We ran mBJ on tetragonal Ga1 N3 Sc2 [I4/mmm] (-3% uniaxial strain along [001]) and found that its calculated energy gap is 1.43 eV.
When Si2SeCl2 [Cmcm] is calculated with r²SCAN+D4, the calculated energy gap is 0.78 eV.